DFT results

According to r2SCAN+rVV10, GdH2I4U [#187] has an electron effective mass of 1.90 m_e.